compound	symmetry	theory	phonon MFP at 50% of cumulative κ_L at 300 K from the Boltzmann transport equation with r2SCAN [nm]	average lattice thermal conductivity κ_L at 300 K without isotope scattering (Boltzmann transport equation, r2SCAN) [W/(m·K)]	four-phonon contribution to the total scattering rate of heat-carrying phonons at 300 K (BTE, r2SCAN) [%]	r2SCAN Boltzmann-transport lattice thermal conductivity κ_l along the best-conducting direction at 300 K [W/(m·K)]
ordered Bi2Se1.5S1.5	Pmc21	r2SCAN+rVV10	15.8	0.99	9.3	1.66